Calculated properties

barium monoferrite (BaFe2S4) in I4/m by r²SCAN -> net magnetisation 0.00 μB per formula unit
NaCdBi in P-62m by r²SCAN -> net magnetisation 0.00 μB per formula unit
monoclinic Lu2Ge2O7 in C2/m by r²SCAN -> net magnetisation 0.00 μB per formula unit
KHgF3 in R3c by optB86b-vdW -> net magnetisation 0.00 μB per formula unit
monoclinic Ga20Nb4SiO40 in C2/m by r²SCAN -> net magnetisation 0.00 μB per formula unit
brannerite-type MgV2O6 by r2SCAN+U -> net magnetisation 0.00 μB per formula unit
chalcopyrite AgAlS2 by HSE -> net magnetisation 0.00 μB per formula unit
FePdPt4 in P4/mmm by r²SCAN -> net magnetisation 4.63 μB per formula unit